| Crystal | Space group | Theory | Result |
|---|---|---|---|
| tetragonal AsSi<sub>2</sub>Ti<sub>5</sub> | I4/mcm, no. 140 | DFT-r2SCAN | unit-cell volume 492.2 Å³; number of atoms in the cell 32 |
| Li4In2Al2Se3S5 | P1 | DFT-PBEsol | unit-cell volume 354.3 Å³; number of atoms in the cell 16; volume per atom 22.15 Å³ |
| monoclinic Al<sub>2</sub>O<sub>6</sub>V<sub>3</sub> | C2/m, no. 12 | r2SCAN+U | unit-cell volume (22 atoms) 211.6 Å³; volume per atom 9.620 Å³ |
| rhombohedral F<sub>6</sub>RhSr | R-3, no. 148 | DFT-r2SCAN | unit-cell volume (hexagonal axes) 370.6 Å³; number of formula units Z 3 |
| Pd2Si | P-62m | DFT-PBEsol | unit-cell volume (9 atoms) 125.2 Å³ |
| orthorhombic ordered BaHf<sub>0.5</sub>Zr<sub>0.5</sub>F<sub>6</sub> | C222, no. 21 | DFT-HSE06 | unit-cell volume 480.1 Å³; number of atoms in the cell 32; volume per atom 15.00 Å³ |
| orthorhombic F<sub>3</sub>I | Pnma, no. 62 | r2SCAN+rVV10 | unit-cell volume (16 atoms) 261.8 Å³ |
| monoclinic LiNiO<sub>8</sub>P<sub>2</sub>Ti | P2<sub>1</sub>/m, no. 11 | r2SCAN+U | unit-cell volume 280.3 Å³; number of formula units Z 2 |
| Nb4CN | C2/m | DFT-PBEsol | unit-cell volume 163.5 Å³; number of atoms in the cell 12 |
| rhombohedral Hg<sub>3</sub>Se<sub>4</sub>Sn<sub>2</sub>Te | R3m, no. 160 | DFT-r2SCAN | unit-cell volume (hexagonal axes) 777.3 Å³; number of atoms in the cell 30 |
| orthorhombic ordered PbSnSe<sub>0.5</sub>S<sub>1.5</sub> | Cmmm, no. 65 | DFT-HSE06 | unit-cell volume (16 atoms) 419.0 Å³; volume per atom 26.19 Å³ |
| CsSe | P-6m2 | PET-MAD-S 1.6 (machine-learned potential) | unit-cell volume 176.0 Å³; number of atoms in the cell 4; volume per atom 44.01 Å³ |
| monoclinic GeN<sub>2</sub>Sr | C2/c, no. 15 | DFT-r2SCAN | unit-cell volume (32 atoms) 519.0 Å³ |
| monoclinic H<sub>2</sub>Li<sub>2</sub>O<sub>5</sub>S | P2<sub>1</sub>, no. 4 | DFT-PBEsol | unit-cell volume 206.1 Å³; number of formula units Z 2 |
| hexagonal Mg<sub>3</sub>Si<sub>2</sub>Sr<sub>3</sub>Zn | P-62m, no. 189 | revTPSS | unit-cell volume (9 atoms) 231.0 Å³; volume per atom 25.66 Å³ |
| La3InGe | Fmmm | DFT-r2SCAN | unit-cell volume (40 atoms) 1209 Å³ |
| enargite-type Cu<sub>3</sub>S<sub>4</sub>Sb | - | DFT-r2SCAN | unit-cell volume 309.6 Å³; number of formula units Z 2; volume per atom 19.35 Å³ |
| RbLiS | P63/mmc | DFT-PBEsol | unit-cell volume (Z = 2) 147.3 Å³ |
| monoclinic Al<sub>5</sub>Ir<sub>3</sub> | P2/m, no. 10 | HSE12s+SOC | unit-cell volume (Z = 1) 124.8 Å³ |
| tetragonal Li<sub>3</sub>O<sub>4</sub>V | I-42m, no. 121 | DFT-HSE06 | unit-cell volume (16 atoms) 168.8 Å³ |
| CaPd5Sb3 | Cmcm | DFT-r2SCAN | unit-cell volume (36 atoms) 755.6 Å³ |
| monoclinic Cu<sub>2</sub>InS<sub>3</sub> | Cm, no. 8 | DFT-PBEsol | unit-cell volume 232.0 Å³; number of formula units Z 2 |
| C15 Pt<sub>2</sub>Y | - | DFT-PBE | unit-cell volume (Z = 8) 455.8 Å³ |
| chalcopyrite As<sub>2</sub>CdSi | I-42d, no. 122 | PET-OMAD-S (machine-learned potential) | unit-cell volume (16 atoms) 379.8 Å³ |
| monoclinic HfO<sub>4</sub>Zn<sub>2</sub> | C2/m, no. 12 | DFT-r2SCAN | unit-cell volume (Z = 2) 178.1 Å³; volume per atom 12.72 Å³ |
| orthorhombic ordered Mg<sub>0.4</sub>Cd<sub>0.2</sub>Zn<sub>0.4</sub>Se | Imm2, no. 44 | DFT-r2SCAN | unit-cell volume 505.7 Å³; number of atoms in the cell 20 |
| half-Heusler LiMgSb | F-43m | DFT-PBE | unit-cell volume 295.8 Å³; number of atoms in the cell 12 |
| tetragonal EuGaNi<sub>2</sub>Si | I4mm, no. 107 | PET-OMat-S (machine-learned potential) | unit-cell volume (10 atoms) 165.7 Å³ |
| monoclinic AlN<sub>3</sub>Sc<sub>2</sub> | C2/m, no. 12 | PET-OMat-S (machine-learned potential) | unit-cell volume 253.6 Å³; number of formula units Z 4 |
| Pt3ZrO | Pm-3m | DFT-HSE06 | unit-cell volume 78.25 Å³; number of atoms in the cell 5; volume per atom 15.65 Å³ |
| AlGaN2 | P4/mmm | DFT-PBEsol | unit-cell volume 35.50 Å³; number of formula units Z 1 |
| monoclinic Co<sub>3</sub>IrSi<sub>8</sub> | C2/m, no. 12 | PET-OMat-S (machine-learned potential) | unit-cell volume 326.8 Å³; number of atoms in the cell 24 |